Simulation summary

Within r2SCAN meta-GGA, V4Co5Sb5 (space group I-4) is found to have a linear pressure coefficient of Eg of 4.1 meV/GPa, a calculated dE_g/d ln V of -0.63 eV, a calculated logarithmic volume derivative of the minimum direct bandgap of -1.26 eV and a bulk modulus B of 152 GPa.
Within HSE06 hybrid DFT, trigonal ZnGeSe2 (space group P3m1) is found to have a calculated smallest direct gap of 1.87 eV and a calculated band-gap energy (incl. SOC) of 1.58 eV.
tetragonal V2In (space group I4/mmm) (+1.5% [001] uniaxial strain) was studied in optB88-vdW, where its density of states N(E) averaged over approximately EF ± 0.2 eV equals 0.734 states/eV per atom, its Fermi-surface average of vF equals 3.417 10⁵ m/s, its energy relative to the unstrained structure equals 1.559 meV atom⁻¹ and its axial stress under uniaxial loading (tensile positive) equals 2.111 GPa.
TiCuGa2 (space group P4/mmm) was studied in r2SCAN meta-GGA, where its ħω_p (intraband, unscreened) equals 4.78 eV, its smallest eigenvalue of the unscreened plasma frequency tensor equals 4.51 eV, its lowest bulk plasmon energy equals 15.85 eV, its solar absorptance of an opaque sample equals 48 %, its daylight transmittance of a 10 nm film equals 23 % and its energy width ΔE of the hyperbolic window equals 0.00 eV.
Within r2SCAN+rVV10, B1 rubidium fluoride is found to have a mass per unit volume of 3.98 g/cm3, an energy relative to competing phases of -543 meV atom⁻¹ and a cohesive energy of 3.78 eV per atom. Measurements on it find a density of 3.844 g/cm³ (NaCl structure, 298 K, X-ray density, X-ray diffraction) and a cohesive energy of 171 kcal/mol, or 3.71 eV per atom.
Within HSE06 hybrid DFT, the (10-10) surface of BaZnMnF6 (space group P312) (ending in 2 F over Mn, from the bulk band edges) is found to have a conduction band minimum below the vacuum level of 1.9 eV.
Within DFT (PBEsol), Sc2PdGa3 (space group P3m1) is found to have a lowest ω_opt(Γ) (< 0 if imaginary) of 105.5 1/cm.
Within r2SCAN meta-GGA, orthorhombic KAu4Sn6 (space group Fddd) is found to have an energy width ΔE of the hyperbolic window of 0.00 eV and an average interband ε₂ between 800 and 2500 nm of 47.
monoclinic Y4CO (space group P2/m) was studied in r2SCAN+rVV10, where its enthalpy of formation equals -1.3 eV per atom.
Within r2SCAN+rVV10 with HSE06 band edges, Se vacancy in Ba2AsSe3Br (space group Pnma) (site 8d at 0.21 0.0 0.42) (remark: further charges may be stable) is found to have an emission bandwidth at 300 K for electron capture by a center of charge +1 of 0.39 eV.
Within r2SCAN meta-GGA, tetragonal NaRu2P2 (space group I4/mmm) is found to have a plasma frequency ωp of 4.04 eV, an rms Fermi velocity ⟨v_F²⟩^(1/2) of 4.46 ×10⁵ m/s, a ρλ of 14.6 ×10⁻¹⁶ Ω m², a min. plasma freq. of 3.86 eV, a largest intraband plasma frequency of 4.13 eV and a ρλ along the most favorable axis of 14.2 ×10⁻¹⁶ Ω m².
C11H8Cl2N2OZn (space group C2/c) was studied in r2SCAN+rVV10, where its unsigned quadrupole coupling constant (QCC) of Zn equals 5.28 MHz, its highest NQR transition frequency for Zn equals 1.47 MHz, its principal component of the electric field gradient at the oxygen site equals -18.4 ×10²¹ V/m², its oxygen electric field gradient (EFG) asymmetry parameter equals 0.32, its unsigned quadrupole coupling constant (QCC) of O equals 11.4 MHz and its highest NQR transition frequency for O equals 3.35 MHz.
Within r2SCAN meta-GGA, half-Heusler HfIrSb (space group F-43m) (at 600 K) is found to have a frequency at which the normalised accumulated lattice thermal conductivity reaches 50% of 82 1/cm and a frequency at which the normalised accumulated lattice thermal conductivity reaches 90% of 143 1/cm.
Ge(SeO3)2 (space group P21/c) (at 600 K) was studied in r2SCAN meta-GGA, where its cutoff frequency for 50% of the phonon heat transport in 100 nm grains equals 68 1/cm and its cutoff frequency for 90% of the phonon heat transport in 100 nm grains equals 183 1/cm.
Within r2SCAN+rVV10, tetragonal MgZnPo2 (space group I-42d) is found to have a principal component of the electric field gradient at the magnesium site of 0.185 ×10²¹ V/m², a magnesium electric field gradient (EFG) asymmetry parameter of 0.00, an unsigned quadrupole coupling constant (QCC) of Mg of 0.893 MHz, a highest NQR transition frequency for Mg of 0.268 MHz, a principal component of the electric field gradient at the zinc site of -0.21 ×10²¹ V/m² and a zinc electric field gradient (EFG) asymmetry parameter of 0.00.
Within r2SCAN shifted to the HSE06 gap, tetragonal YAgMgF6 (space group P4_2nm) is found to have a RI (long-wavelength limit) of 1.48, a high-frequency dielectric constant ε∞ of 2.20, a refractive index n (λ = 589 nm) of 1.49, a long-wavelength Δn of 0.025, a Δn at 589 nm of 0.026 and an Abbe number Vd of 78.
Within r2SCAN meta-GGA, Gd7LuO12 (space group I212121) (at 300 K) is found to have a lattice thermal conductivity (κl) along [100] of 9.4 W/(m K), a LTC along the b-axis of 9.7 W/(m K) and a lattice part of the thermal conductivity along c of 9.4 W/(m K).
cubic Tl2Rh2O7 (space group Fd-3m) was studied in SCAN, where its calculated Eg equals 0.0 eV.
Within r2SCAN meta-GGA, orthorhombic Ga3Al11 (space group Immm) is found to have a plasma frequency ωp of 7.32 eV, an rms Fermi velocity ⟨v_F²⟩^(1/2) of 10.2 ×10⁵ m/s, a ρλ of 10.1 ×10⁻¹⁶ Ω m², a min. plasma freq. of 6.22 eV, a largest intraband plasma frequency of 8.74 eV and a ρλ along the most favorable axis of 7.55 ×10⁻¹⁶ Ω m².
trigonal NaBiMgCl6 (space group P-31c) was studied in r2SCAN shifted to the HSE06 gap+SOC, where its threshold energy for direct absorption of 1 per micrometer equals 3.95 eV, its calculated absorption edge offset above Eg equals 0.03 eV, its threshold energy for direct absorption of 10 per micrometer equals 3.95 eV, its direct-transition absorption coefficient α(589 nm) equals 0.00 per μm and its ideal solar cell efficiency η (thickness L = 0.5 μm, direct absorption) equals 0.0 %.
Within r2SCAN+rVV10, Pm-3m VIr3(110) on P42/mnm SnO2(100) (remark: this method failed a lab check: work of separation) is found to have a work of separation per unit area of 2.68 J/m².
tetragonal CeMnGe (space group P4/nmm) was studied in r2SCAN meta-GGA, where its plasma frequency ωp equals 1.39 eV, its rms Fermi velocity ⟨v_F²⟩^(1/2) equals 2.26 ×10⁵ m/s, its ρλ equals 60.6 ×10⁻¹⁶ Ω m², its min. plasma freq. equals 0.96 eV, its largest intraband plasma frequency equals 1.57 eV and its ρλ along the most favorable axis equals 48.9 ×10⁻¹⁶ Ω m².
Within r2SCAN with HSE06 band edges, As on Si's site in chalcopyrite MgSiAs2 (space group I-42d) is found to have a ZPL position for hole capture by a center of charge 0 of 1.19 eV, a Franck-Condon shift dFC for capture of a hole by a center of charge 0 of 0.18 eV, an average phonon energy for hole capture in charge state 0 of 29 meV, a lower bound on the Huang–Rhys factor S for hole capture in charge state 0 of 6.0, a classical activation energy for non-radiative capture of a hole by the defect with charge 0 of 1.45 eV and a PL peak position for radiative hole capture by the 0 charge state of 1.01 eV.
tetragonal Na3Tl5 (space group I4/mmm) was studied in r2SCAN meta-GGA, where its average Bader charge of Na equals 0.77 e and its average Bader charge of Tl equals -0.46 e.
tetragonal Ca2Pt3Ga4Sn (space group P-4m2) was studied in r2SCAN meta-GGA, where its resistivity × MFP, worst axis equals 36.6 ×10⁻¹⁶ Ω m².
Within HSE06+D3, an isolated sheet of orthorhombic BiNO4 (space group Aem2) (2 layers thick) is found to have a cleavage energy of 0.2 J/m².
Within DFT (PBEsol), tetragonal Ti3Mn2H2 (space group I4/mmm) is found to have a shear modulus of 38 GPa and a modulus of elasticity of 107 GPa.
Within r2SCAN meta-GGA, hexagonal Zr5Ga (space group P-62m) is found to have an enthalpy of formation of -0.1 eV per atom.
cubic FeNi3S4 (space group P-43m) was studied in DFT (PBEsol), where its enthalpy of formation equals -0.5 eV per atom.
Within r2SCAN+rVV10, SiO2 (101) (I-42d) grown on Si2N2O (010) is found to have a shortest nearest-neighbour distance across the interface of 1.63 angstrom.
Within r2SCAN+rVV10, orthorhombic Hf6MnVN2 (space group Amm2) is found to have an atomic volume of 16 A^3/atom.
Within r2SCAN+rVV10, triclinic C20H16N4O16Yb2 (space group P-1) is found to have a B0 of 32 GPa.